Task: estimate the r2SCAN result for TiCoSi (space group P2$_1$/m, No. 11).
Answer: plasma energy ħω_p 1.70 eV, root-mean-square Fermi velocity 1.96 ×10⁵ m/s, resistivity–mean free path product (ρλ) 36.3 ×10⁻¹⁶ Ω m², plasma frequency along the direction where it is lowest 1.02 eV, ω$_p$,max 2.53 eV and ρ × λ (best axis) 17.7 ×10⁻¹⁶ Ω m²

Task: estimate the HSE06 result for Li incorporated on the Hg sublattice (LiHg) in monoclinic SnHgAg2Te2S2 (space group C2, no. 5).
Answer: ε(0/-1) − E$_v$ 0.12 eV and E$_c$ − ε(0/-1) 0.53 eV

Q: What does r2SCAN give for CaAuAg3 (space group I4mm)?
A: The formation enthalpy is -0.27 eV per atom.

Q: What does PBEsol, for the best-conducting or the mean polarisation give for Ba2Pd (space group I41/amd) (wavelength: 633, thickness: 10) (remark: above a zero of ε1 at 0.65 eV that is too damped to count)?
A: The lowest plasmon resonance energy (max-conductivity or avg. polarization) is 6.24 eV.

Task: estimate the r2SCAN + spin-orbit coupling result for C$_9$H$_4$MnN$_2$O$_4$ (space group P2$_1$/c, No. 14).
Answer: magnetocrystalline anisotropy K 0.038 MJ/m³ and magnetic anisotropy energy (MAE) 0.047 meV per magnetic atom

Q: What does r2SCAN give for Y4Mg3Ag10 (space group Cmce)?
A: The K$_0$ is 78 GPa.

Q: What does PET-OMat-S (machine-learned potential) give for NbNi2Rh3Al2 (space group P3m1)?
A: The K$_0$ is 182 GPa.

Task: estimate the r2SCAN+rVV10 result for Tl$_2$BaO$_2$ (space group R$\bar{3}$m, No. 166).
Answer: density-of-states mass of conduction electrons 0.29 m_e, effective density of states at the conduction band edge at 300 K 3.8e+18 cm^-3, energy separation between the two lowest conduction bands 2.90 eV, valence-band hole effective mass 0.75 m_e, effective hole mass for density of states calculations 3.3 m_e and effective density of states for holes at T = 300 K 1.5e+20 cm^-3

Task: estimate the HSE06 result for C incorporated on the O site in amorphous Te$_{33.33}$O$_{66.67}$ (at.%) (site average) (remark: this method missed its lab check; a learned potential made the glass; only 1 of 6 sites gave a value).
Answer: vertical charge transition level above the VBM, charge +1 to +2 0.54 eV, vertical (Franck–Condon) +1 → +2 transition level below the CBM 3.46 eV, vertical charge transition level above the VBM, charge +1 to 0 2.91 eV and vertical (Franck–Condon) +1 → 0 transition level below the CBM 1.09 eV

Q: What does r2SCAN+rVV10 give for CdBrCl (space group P3m1)?
A: The electron effective mass is 0.34 m_e.

Q: What does r2SCAN+rVV10 give for SrNb3Se6 (space group P63/mcm)?
A: The g(E$_F$) is 0.42 per eV per atom.

Task: estimate the r2SCAN+rVV10 result for AgBr$_2$Cl$_6$ (space group C2/c, No. 15).
Answer: average Bader volume of Ag 17.8 Å³, average Bader volume of Br 30.2 Å³ and average Bader volume of Cl 28.2 Å³